DFT results

Calculations on CeTiGe (space group P4/nmm, #129) with r2SCAN meta-GGA yield a mean Bader charge (Ce) of 1.12 e, a mean Bader charge (Ti) of 0.89 e and a mean Bader charge (Ge) of -2.01 e. With r2SCAN+rVV10, we obtain for amorphous Ta2O5-HfO2 (molar ratio 66.7:33.3) (remark: a learned potential made the glass) a mean Born charge (Hf) of 5.45 e, a mean Born charge (O) of -2.46 e and a mean Born charge (Ta) of 6.03 e. Calculations on cubic MgO(100) covered by trigonal MgI2(0001) with r2SCAN+rVV10 yield a work of separation of 0.258 J/m², a shortest distance across of 3.49 Å and an interface dipole of 0.0179 eV. With r2SCAN+U, we obtain for Sr2Mn(CO3)F5 (space group P21/c) a field gradient Vzz (Mn) of -8.03 ×10²¹ V/m², a field gradient's asymmetry (Mn) of 0.58, a quadrupole coupling size (Mn) of 64.1 MHz, a highest NQR line (Mn) of 18.2 MHz, a field gradient Vzz (C) of 2.98 ×10²¹ V/m² and a field gradient's asymmetry (C) of 0.31. Calculations on CuInSiTe4 (space group I-4, #82) with r2SCAN+rVV10 yield a net moment of 0.00 μB per atom. With r2SCAN+rVV10, we obtain for Rb5Sb2Br2 (space group Cmce) an energy above hull of 24 meV/atom, a cohesive energy of 2.58 eV/atom, a density of 3.73 g/cm³ and a formation energy with spin-orbit coupling of -1.172 eV/atom. Calculations on LiZrSe2 (space group P-3m1) (+1.5% uniaxial strain along [0001]) with HSEsol yield a lowest optical phonon at the zone centre (negative if imaginary) of 147.8 cm⁻¹. With r2SCAN+rVV10 with HSE06 band edges, we obtain for Co_Nb in Cu6NbVTe8 (space group P-42m, #111) (at the chemical potential limit most favorable to the defect) (remark: further charges may be stable) a formation energy with Fermi level in mid gap of 0.90 eV. Calculations on cubic HgF2(110) covered by cubic Ba2MgWO6(110) with r2SCAN+rVV10 yield a work of separation of 1.57 J/m² and a shortest distance across of 1.98 Å. With r2SCAN meta-GGA, we obtain for HfTiSbP (space group P-3m1, #164) a plasma frequency of 2.38 eV, a rms Fermi velocity of 3.71 ×10⁵ m/s, a resistivity times mean free path of 35.6 ×10⁻¹⁶ Ω m², a lowest plasma frequency of 2.03 eV, a highest plasma frequency of 2.53 eV and a resistivity times mean free path along best axis of 30.9 ×10⁻¹⁶ Ω m². With r2SCAN meta-GGA, we obtain for AgAu4 (space group C2/m, #12) an energy of formation of -0.04 eV per atom. With r2SCAN+D3(BJ), we obtain for C4H10N2O4 (space group P212121, #19) (-1% (001) biaxial strain) a mean electron mass of 3.19 electron masses. With r2SCAN meta-GGA, we obtain for Ag2SeS4 (space group P1, #1) a net moment of 0.00 μB per atom. Calculations on Tl3Sr2PaS6 (space group C2/m, #12) with r2SCAN+rVV10 yield a mean Bader basin volume (Tl) of 31.2 Å³, a mean Bader basin volume (Sr) of 18.9 Å³, a mean Bader basin volume (Pa) of 18.8 Å³ and a mean Bader basin volume (S) of 31.0 Å³. Calculations on antiperovskite Sr3SnO (space group Pm-3m) with r2SCAN+rVV10 yield an elastic constant (C11) of 103 GPa, an elastic constant (C12) of 24.7 GPa and an elastic constant (C44) of 43.2 GPa. With r2SCAN meta-GGA, we obtain for a neutral La vacancy in La7Pd3 (space group P63mc) (site 6c at 0.46 0.54 0.52, La-rich) a unrelaxed formation energy of 1.86 eV.